According to DFT-PBE, Li7CuO11 [Cm, no. 8] has a volume of the conventional unit cell (Z = 2) of 351.1 Å³.

According to PET-OMAD-S (machine-learned potential), SnHgNa2 [F-43m, no. 216] has a unit cell volume of 373.8 Å³, a number of formula units Z of 4 and a volume per atom of 23.36 Å³.